- ScVGe₄ [F222, no. 22]: PBE cell volume (Z = 4) 397.2 Å³
- CsRb2BN2 [P42/mnm]: r2SCAN+rVV10 cell volume (12 atoms) 274.2 Å³
- CaZrGeO₅ [P1̄, no. 2]: PBE0 cell volume (Z = 2) 213.3 Å³
- Be₂STe [Pmc2₁, no. 26]: MACE-MPA-0 (machine-learned potential) cell volume 151.9 Å³, number of atoms in the cell 8
- CaThBr₆ [C2/m, no. 12]: r2SCAN+D4 cell volume (16 atoms) 576.6 Å³
- GaAlP₂ [P3m1, no. 156]: PBEsol cell volume 81.18 Å³, number of formula units Z 1
- Mg₄ZnSn [P4/mmm, no. 123]: LDA cell volume 140.1 Å³, number of formula units Z 1
- CsCeCdSe₃ [Cmcm, no. 63]: r2SCAN+D4 cell volume 802.8 Å³, number of atoms in the cell 24